Simulation summary

When SrIn₂Se₄ in Cccm, no. 66 is calculated with r²SCAN+rVV10, the electron occupation of the 5s subshell per indium atom is 1.0, the centroid of the occupied In 5s PDOS (E_VBM = 0) is -5.49 eV, the electron occupation of the 5p subshell per indium atom is 1.6, the electron occupation of the 4p subshell per selenium atom is 4.8 and the centroid of the occupied Se 4p PDOS (E_VBM = 0) is -1.70 eV.
When hexagonal yttrium manganite in P6₃cm, no. 185 (double counting: following, bands: pbesol, kelvin: 600) is calculated with PBEsol+DMFT at 600 K, paramagnetic, the E_g (DMFT, paramagnetic) is 1.4 eV, the largest PM-state long-lived site magnetic moment along one axis calculated with DMFT is 3.91 μB and the maximum instantaneous local moment along a single axis (DMFT) is 3.99 μB. In experiments on YMnO3 (hexagonal, P63cm), the optical gap is 1.28 eV (single crystal, 298 K, absorption edge).
When Hf2RhAu in C2/m is calculated with r²SCAN, the ε_2^inter(3 eV) is 13 and the ε_2^inter(5 eV) is 12.
When In₄AlP₄As in I-4m2, no. 119 (external pressure of 1 GPa) is calculated with HISS, the computed minimum direct band gap is 2.087 eV.
We ran HSE06 on HfMo₃N₄ in Pm-3m, no. 221 (remark: doubtful: it includes the strain energy of another functional's geometry) and found that its formation enthalpy is -0.42 eV per atom.
When SrFe₂OS₂ in Pmmn, no. 59 is calculated with r²SCAN, the volume per atom is 18.7 Å^3/atom.
When W₂MoAl₈ in C2/m, no. 12 is calculated with r²SCAN, the mean atoms-in-molecules (AIM) basin volume for W is 32.5 Å3, the mean atoms-in-molecules (AIM) basin volume for Mo is 26.5 Å3 and the mean atoms-in-molecules (AIM) basin volume for Al is 9.1 Å3.
We ran PET-OMat-S (machine-learned potential) on Al₂Ge₂Te₇ in C2/m, no. 12 (remark: without LO-TO splitting) and found that its highest optical phonon frequency at Γ is 265 cm^-1.
We ran PET-OMat-S+D3(BJ) (machine-learned potential) on K₂SrCd₂S₄ in C2/m, no. 12 and found that its formation enthalpy is -1.26 eV per atom.
When BeZn4S4Te in R3m is calculated with HSE06, the formation enthalpy is -0.84 eV per atom.
When hole carriers in GaGeAsSe in P3m1, no. 156 is calculated with HSE06 + spin-orbit coupling, the thermoelectric power at room temperature and a carrier density of 1e+18 cm⁻³ is 390 μV/K, the thermoelectric power at room temperature and a carrier density of 1e+19 cm⁻³ is 202 μV/K and the thermoelectric power at room temperature and a carrier density of 1e+20 cm⁻³ is 66 μV/K.
We ran r²SCAN on ordered Hf₀.₅Ti₀.₅O₂ (101) in I4₁/a, no. 88 (outermost layer O, subsurface Hf, from the bulk band edges) and found that its surface ionization potential is 6.36 eV.
When Cs₄Cu₃F₁₀ in C2, no. 5 is calculated with r²SCAN, the average on-site force constant of Cs is 37 N/m, the average on-site force constant of Cu is 237 N/m and the average on-site force constant of F is 85 N/m.
When Nb₃Si₅As in C2, no. 5 (cell parameters taken from Nb₃Ge₅As) is calculated with PBEsol, the computed band-gap energy is 0.00 eV.
We ran HSE06 on BaRuO₄Br in C2/m, no. 12 and found that its computed E_g^dir is 0.93 eV.
When the Sb self-interstitial in GaAl₂Sb₃ in Cc, no. 9 (in the growth regime where the defect forms most readily) is calculated with r²SCAN+rVV10 with HSE06 band edges, the defect formation energy at mid-gap is 3.40 eV.
We ran PBEsol on the (110) surface of TaNbMoMn in P4mm (6.6 Å film) and found that its net magnetization is 0.32 μ_B/atom.
We ran r²SCAN+U on CoTcO₅ in C2/c, no. 15 and found that its energy separation to the next valence band of the same spin is 0.38 eV.
We ran r²SCAN+rVV10 on Cd(NO3)2·4H2O in Fdd2 and found that its formation enthalpy is -0.89 eV per atom. In the lab, Cd(NO3)2·4H2O (Fdd2) shows a formation enthalpy of -1649 kJ/mol for Cd(NO3)2(H2O)4 (orthorhombic, 298 K).
We ran HSE06 on TiIn₃C₃ in P6₃/mmc, no. 194 (remark: doubtful: a missing or small moment may come from starting with too little spin, or none) and found that its mean density of states in a window of roughly ±0.4 eV centred on E_F is 0.324 states/eV per atom.
We ran r²SCAN on Cr₄RuPt in F-43m, no. 216 and found that its single-crystal elastic constant C11 is 438 GPa, its single-crystal elastic constant C12 is 204 GPa and its single-crystal elastic constant C44 is 151 GPa.
We ran r²SCAN with HSE06 band edges on a Nb dopant on a Ti site in hexagonal zinc metatitanate and found that its unpaired electron count at charge +1 is 0.00 and its unpaired electron count at charge 0 is 1.
When LaPtO₃ in C2/m, no. 12 is calculated with r²SCAN, the volume per atom is 13.6 Å^3/atom.
We ran DD-RSH-CAM on Li at an interstitial site in tetragonal platinum(II) sulfide and found that its E(1+/0) - E_VBM is 1.65 eV and its E_CBM - E(1+/0) is 0.02 eV.
When Hf₃TeCl₇ in Cm, no. 8 is calculated with HSE06, the computed band-gap energy is 1.00 eV.
When Ti₆CrIr₅ in Cmmm, no. 65 is calculated with r²SCAN (remark: metallic, and in good metals electrons carry most of the heat), the B/G is 2.58, the longitudinal sound velocity is 5.38 km/s, the S-wave velocity V_S is 2.72 km/s, the Debye velocity is 3.05 km/s, the Debye temperature (Θ_D) is 372 K and the κ_L,min is 1.0 W m⁻¹ K⁻¹.
We ran r²SCAN on zirconium silicate (ZrSiO₄) in I4₁/amd, no. 141 (+1% biaxial strain parallel to (110)) and found that its computed minimum direct band gap is 5.431 eV.
We ran r²SCAN on AuGeTe in Pca21 and found that its ρλ along the worst axis is 21.7 ×10⁻¹⁶ Ω m².
We ran PBEsol on Au₄Si in Im-3m, no. 229 and found that its mean density of states in a window of roughly ±0.2 eV centred on E_F is 0.297 states/eV per atom.
When Ag₂RuO₂F₄ (001) in C2/m, no. 12 (outermost layer O, subsurface Ag) is calculated with r²SCAN+rVV10, the Δz of surface O (positive away from the slab center) is -0.29 angstrom.
When RhPd₆Cu in P4/mmm, no. 123 is calculated with r²SCAN, the electron occupation of the 4d subshell per rhodium atom is 8.2, the band center ε_4d − E_F of occupied Rh states is -2.48 eV, the electron occupation of the 4d subshell per palladium atom is 9.3, the band center ε_4d − E_F of occupied Pd states is -2.75 eV, the electron occupation of the 3d subshell per copper atom is 9.8 and the band center ε_3d − E_F of occupied Cu states is -1.94 eV.
When Ta₂Pd₃ (110) in I4/mmm, no. 139 (6.0 Å thin film) is calculated with HSE06, the mean density of states in a window of roughly ±0.2 eV centred on E_F is 0.594 states/eV per atom.